Calculated properties

HISS gives the (11-20) rhombohedral AlBiS$_2$ surface (space group R-3m, No. 166) (10.5 Å thick film) a theoretical smallest direct gap of 1.258 eV.

GW (G₀W₀@PBEsol) predicts that a 2D slab of monoclinic Mo$_2$STe$_3$ (space group C2/m, No. 12) (2L) has a theoretical smallest direct gap of 1.501 eV.

HSE06 hybrid DFT gives orthorhombic K$_2$PtS$_2$ (space group Cmc2$_1$, No. 36) (P = 2 GPa) a theoretical smallest direct gap of 2.963 eV.

HISS gives tetragonal Cd$_2$GeSiSb$_4$ (space group I-4, No. 82) (P = 3 GPa) a theoretical smallest direct gap of 1.209 eV.

HISS+SOC gives trigonal TiPtS$_3$Se (space group P3m1, No. 156) ((0001) biaxial strain, ε = +1.6%) a theoretical smallest direct gap of 0.836 eV.

optB88-vdW predicts that half-Heusler YNiBi ((001) biaxial strain, ε = +1%) has a theoretical smallest direct gap of 0.446 eV.

r2SCAN+D3(BJ)-ATM predicts that monoclinic LuInTa$_2$O$_8$ (space group Cm, No. 8) has a theoretical smallest direct gap of 4.883 eV.

HSE06+D3(BJ) predicts that monoclinic ZrSe$_2$S$_6$ (space group C2/m, No. 12) has a theoretical smallest direct gap of 1.280 eV and a harmonic average of the effective mass of holes over crystal directions of 0.292 mₑ.

HSE06 hybrid DFT predicts that stannite-type Cu$_2$CdSnTe$_4$ ((110) biaxial strain, ε = +2.4%) has a theoretical smallest direct gap of 0.426 eV.

HSE06 hybrid DFT gives monoclinic Ag$_4$SnSiS$_2$Te$_4$ (space group Cm, No. 8) (+3.6% strain applied along the [010] axis) a theoretical smallest direct gap of 1.121 eV, a strain energy of 3.567 meV atom⁻¹ and an applied uniaxial stress (σ > 0 for tension) of 0.961 GPa.

GW (G₀W₀@r2SCAN) gives triclinic CsGaBr$_6$ (space group P1, No. 1) a theoretical smallest direct gap of 5.058 eV.

r2SCANh predicts that monoclinic Mg$_2$ZnN$_2$ (space group C2/m, No. 12) has a theoretical smallest direct gap of 1.707 eV.

N12-SX predicts that trigonal Ga$_2$InPAs$_2$ (space group P3m1, No. 156) ((0001) biaxial strain, ε = +3%) has a theoretical smallest direct gap of 0.880 eV.

evGW0@r2SCAN gives rhombohedral KMg$_4$Sb$_3$ (space group R-3m, No. 166) a theoretical smallest direct gap of 1.884 eV.

r2SCAN meta-GGA gives CuPt-ordered GaAlAs2 (space group R3m) (-1.5% biaxial strain in the (0001) plane) a theoretical smallest direct gap of 1.489 eV.

revPBE0 predicts that tetragonal BeLi$_2$SiTe$_4$ (space group I-4, No. 82) has a theoretical smallest direct gap of 3.385 eV.

DFT (PBEsol) gives trigonal CaRhO$_6$Cl (space group P312, No. 149) a theoretical smallest direct gap of 0.913 eV.